Calculated properties

Formula	measured	Method	C<sub>p</sub>(300 K) from r2SCAN+U [J/(mol K)]
perovskite KNiF<sub>3</sub>	heat capacity 114.2 J/(mol K) (cubic perovskite, 298 K)	r2SCAN+U, quasi-harmonic to first order, at constant pressure, with the electrons' part, if any	112.0